Calculated properties

We ran r2SCAN meta-GGA on orthorhombic SrYPt2 (Pmn2_1, orthorhombic) and found that its plasma energy is 3.23 eV, its square root of the mean-square Fermi velocity is 5.09 ×10⁵ m/s, its ρ_0λ product is 25.2 ×10⁻¹⁶ Ω m², its smallest principal plasma frequency is 3.05 eV, its largest intraband plasma frequency is 3.44 eV and its figure of merit ρλ along the optimal transport axis is 21.9 ×10⁻¹⁶ Ω m².
When MgIn2Cl4 (C2/m) is calculated with r2SCAN meta-GGA, the electron band mass is 0.73 m_e.
We ran r2SCAN meta-GGA on monoclinic Ca8Zn2Ga (C2/m, monoclinic) and found that its zinc electric field gradient (V_zz) is -2.40 ×10²¹ V/m², its η of the EFG at Zn is 0.41, its abs(C_Q) for Zn is 7.09 MHz, its highest nuclear quadrupole resonance frequency of zinc is 2.06 MHz, its gallium electric field gradient (V_zz) is 2.98 ×10²¹ V/m² and its η of the EFG at Ga is 0.56.
We ran r²SCAN+U on UPuO5 (C2/c) and found that its distance between the nearest uranium and oxygen atoms is 1.87 angstrom and its distance between the nearest plutonium and oxygen atoms is 2.14 angstrom.
We ran r2SCAN meta-GGA on hexagonal NdHg2 (P6/mmm, hexagonal) and found that its ΔH_f is -0.54 eV/atom.
When tetragonal Li2MgSiS4 (I-4, tetragonal) (-2% biaxial strain in the (001) plane) is calculated with GLLB-SC, the computed lowest direct bandgap is 6.280 eV.
We ran r2SCAN meta-GGA on orthorhombic ErMoB4 (Pbam, orthorhombic) and found that its bulk modulus B is 227 GPa.
When tetragonal Ag2BeGeSe4 (I-4, tetragonal) is calculated with r2SCAN meta-GGA, the energy above the convex hull is 8 meV per atom, the cohesive energy is 3.36 eV/atom and the mass density is 5.53 g/cm3.
When trigonal Cs2AgRhCl6 (P-3m1, trigonal) (+2% biaxial strain in the (10-10) plane, other dimensions held) is calculated with DFT (PBEsol) (remark: without LO-TO splitting), the highest optical phonon frequency at Γ is 314 cm-1.
We ran r2SCAN meta-GGA on hexagonal Y3MgAlS7 (P6_3, hexagonal) and found that its electronic contribution to the dielectric constant is 6.06, its ionic permittivity is 8.95, its refractive index n is 2.46, its refractive index anisotropy (Δn) is 0.003, its reflectance in the transparent region below the gap is 0.178 and its electronic polarizability is 37.6 Å³ per formula unit.
When orthorhombic KZnPuSe3 (Cmcm, orthorhombic) is calculated with r²SCAN+rVV10, the energy above the convex hull is 18 meV per atom, the cohesive energy is 3.89 eV/atom, the mass density is 5.84 g/cm3 and the heat of formation with spin-orbit effects included is -1.466 eV/atom.
When trigonal NaSrCeBr6 (P-31c, trigonal) is calculated with r²SCAN+U shifted to the HSE06 gap, the long-wavelength refractive index is 1.66, the electronic contribution to the dielectric constant is 2.74, the refractive index at 589 nm is 1.68, the double refraction at long wavelengths is 0.011, the birefringence value (Δn) at λ = 589 nm is 0.011 and the constringence is 49.
We ran r²SCAN+D4 on rhombohedral Cu2MoBr6 (R-3, rhombohedral) and found that its sliding barrier ΔE_slide is 1.83 meV/Å² and its interlayer slip barrier (harder-to-shear interface if there are two) is 1.83 meV/Å².
When tetragonal AgInSnSe4 (I-4, tetragonal) is calculated with HSE06 hybrid DFT, the electronic contribution to the dielectric constant is 7.19, the refractive index n is 2.68, the refractive index anisotropy (Δn) is 0.028, the reflectance in the transparent region below the gap is 0.209 and the electronic polarizability is 31.3 Å³ per formula unit.
We ran DFT-LDA on monoclinic HfZrTi2Te8 (P2/m, monoclinic) (-2.25% uniaxial strain along [100]) and found that its computed E_gap is 0.00 eV.
When monoclinic Li2Th(AsO4)2 (P2_1/c, monoclinic) is calculated with r2SCAN meta-GGA, the energy above the convex hull is 1 meV per atom, the cohesive energy is 5.20 eV/atom, the mass density is 5.14 g/cm3 and the heat of formation with spin-orbit effects included is -2.309 eV/atom.
When rhombohedral Sr2Zr7O16 (R-3, rhombohedral) is calculated with HSE06 hybrid DFT, the electronic contribution to the dielectric constant is 4.19, the refractive index n is 2.05, the refractive index anisotropy (Δn) is 0.038, the reflectance in the transparent region below the gap is 0.118 and the electronic polarizability is 39.2 Å³ per formula unit.
We ran r2SCAN meta-GGA on tetragonal RuAsO4 (I4_1md, tetragonal) and found that its threshold photon energy ħω_ib for interband absorption is 0.46 eV, its total solar absorptance of an opaque surface is 69 %, its fraction of daylight transmitted by a 10-nm-thick film is 58 %, its hyperbolic window width is 0.00 eV and its average interband contribution to Im(ε) in the 800–2500 nm range is 6.7.
We ran r2SCAN meta-GGA on orthorhombic V2Co3Al (Cmmm, orthorhombic) and found that its m(V) is 0.33 Bohr magnetons and its m(Al) is -0.04 Bohr magnetons.
We ran r2SCAN meta-GGA on rhombohedral Hf4Co2Cu (R-3m, rhombohedral) (+1.2% uniaxial strain along [0001]) and found that its atomic volume is 17.3 Å3/atom.
We ran SCAN on trigonal Rh2Al2Si (P-3m1, trigonal) (remark: doubtful: it includes the strain energy of another functional's geometry) and found that its ΔH_f is -0.94 eV/atom.
We ran r2SCAN meta-GGA on tetragonal Sr2Ni3RhAs4 (P-4m2, tetragonal) and found that its magnetic moment is 0.00 μB/atom.
When monoclinic Tl3PaPu2Te6 (C2/m, monoclinic) is calculated with r²SCAN+rVV10, the thallium 6s occupation number per atom is 1.9, the band center ε_6s − E_F of occupied Tl states is -5.65 eV, the thallium 6p occupation number per atom is 1.0, the protactinium 6d occupation number per atom is 2.5, the protactinium 5f occupation number per atom is 1.8 and the band center ε_5f − E_F of occupied Pa states is -1.00 eV.
When tetragonal BaRh2Ge2 (I4/mmm, tetragonal) is calculated with MACE-MPA-0 (machine-learned potential), the atomic volume is 22.0 Å3/atom.